- BaCoOS (Cmcm): r²SCAN vibrational free energy (50 K) 38 meV/atom, vibrational free energy (100 K) 35 meV/atom, vibrational free energy (200 K) 18 meV/atom, vibrational free energy (298 K) -9 meV/atom, vibrational free energy (600 K) -133 meV/atom, vibrational free energy (1000 K) -356 meV/atom
- CdSnF6 (R-3): r²SCAN vibrational free energy (50 K) 49 meV/atom, vibrational free energy (100 K) 45 meV/atom, vibrational free energy (200 K) 30 meV/atom, vibrational free energy (298 K) 5 meV/atom, vibrational free energy (600 K) -108 meV/atom, vibrational free energy (1000 K) -317 meV/atom
- orthorhombic CaNi2O3(O2) (Pmmn): r2SCAN+U vibrational free energy (50 K) 69 meV/atom, vibrational free energy (100 K) 68 meV/atom, vibrational free energy (200 K) 60 meV/atom, vibrational free energy (298 K) 45 meV/atom, vibrational free energy (600 K) -37 meV/atom, vibrational free energy (1000 K) -200 meV/atom
- orthorhombic Co3Pt5 (Cmmm): r²SCAN vibrational free energy (50 K) 26 meV/atom, vibrational free energy (100 K) 22 meV/atom, vibrational free energy (200 K) 1 meV/atom, vibrational free energy (298 K) -31 meV/atom, vibrational free energy (600 K) -174 meV/atom, vibrational free energy (1000 K) -423 meV/atom
- YAlGeO5 (Pbam): r²SCAN vibrational free energy (50 K) 79 meV/atom, vibrational free energy (100 K) 78 meV/atom, vibrational free energy (200 K) 73 meV/atom, vibrational free energy (298 K) 61 meV/atom, vibrational free energy (600 K) -9 meV/atom, vibrational free energy (1000 K) -156 meV/atom
- monoclinic Co(SO4)2 (C2/m): r2SCAN+U+rVV10 vibrational free energy (50 K) 96 meV/atom, vibrational free energy (100 K) 94 meV/atom, vibrational free energy (200 K) 86 meV/atom, vibrational free energy (298 K) 73 meV/atom, vibrational free energy (600 K) 1 meV/atom, vibrational free energy (1000 K) -145 meV/atom
- tetragonal Mg2B25 (P-4n2): r²SCAN vibrational free energy (50 K) 124 meV/atom, vibrational free energy (100 K) 124 meV/atom, vibrational free energy (200 K) 122 meV/atom, vibrational free energy (298 K) 117 meV/atom, vibrational free energy (600 K) 78 meV/atom, vibrational free energy (1000 K) -21 meV/atom
- monoclinic Cs3BAs2 (C2/c): r2SCAN+rVV10 vibrational free energy (50 K) 26 meV/atom, vibrational free energy (100 K) 16 meV/atom, vibrational free energy (200 K) -18 meV/atom, vibrational free energy (298 K) -63 meV/atom, vibrational free energy (600 K) -242 meV/atom, vibrational free energy (1000 K) -538 meV/atom
- cubic Ga7AlAs8 (F-43m): r²SCAN vibrational free energy (50 K) 35 meV/atom, vibrational free energy (100 K) 31 meV/atom, vibrational free energy (200 K) 14 meV/atom, vibrational free energy (298 K) -14 meV/atom, vibrational free energy (600 K) -141 meV/atom, vibrational free energy (1000 K) -369 meV/atom
- rhombohedral Mg8Mn3O11 (R-3m): r2SCAN+U vibrational free energy (50 K) 67 meV/atom, vibrational free energy (100 K) 67 meV/atom, vibrational free energy (200 K) 61 meV/atom, vibrational free energy (298 K) 48 meV/atom, vibrational free energy (600 K) -28 meV/atom, vibrational free energy (1000 K) -184 meV/atom
- monoclinic Ba2(CN2)Cl2 (C2/m): r2SCAN+rVV10 vibrational free energy (50 K) 62 meV/atom, vibrational free energy (100 K) 58 meV/atom, vibrational free energy (200 K) 40 meV/atom, vibrational free energy (298 K) 12 meV/atom, vibrational free energy (600 K) -110 meV/atom, vibrational free energy (1000 K) -327 meV/atom
- tetragonal Zn2SnGeP4 (I-4): r²SCAN vibrational free energy (50 K) 43 meV/atom, vibrational free energy (100 K) 40 meV/atom, vibrational free energy (200 K) 25 meV/atom, vibrational free energy (298 K) 1 meV/atom, vibrational free energy (600 K) -114 meV/atom, vibrational free energy (1000 K) -324 meV/atom